Q: What does r²SCAN give for BiGaNi$_2$Zr$_2$ in I$\bar{4}$2d, No. 122?
A: The electronic permittivity is 20.5, the ionic permittivity is 5.64, the refractive index is 4.53, the birefringence is 0.008, the reflectance below the gap is 0.407 and the electronic polarisability is 23.1 Å³ per formula unit.